SCAN gives Cs2Cd2O3 [P21/c] an atomic volume of 20.5 A^3/atom. r2SCAN+D3(BJ) predicts that chlorogermane (GeH₃Cl) [Cmc2₁] (at 4.5 GPa) has an atomic volume of 12.5 A^3/atom.